DFT results

| Formula | Space group | Method | Result |
|---|---|---|---|
| monoclinic Al4Sb3N | Cm | DFT-r2SCAN | unit cell volume (Z = 2) 374.8 Å³ |
| rhombohedral Zn2RbBO3Cl2 | R32 | DFT-PBEsol | unit cell volume (hexagonal axes) 577.4 Å³; number of formula units Z 3 |
| orthorhombic Ga4NP2Bi | Pmm2 | r²SCAN+D3(BJ)+SOC | unit cell volume (Z = 1) 159.5 Å³ |
| tetragonal Ga3Nb5 | I4/mcm | BEEF-vdW | unit cell volume 547.5 Å³; number of atoms in the cell 32 |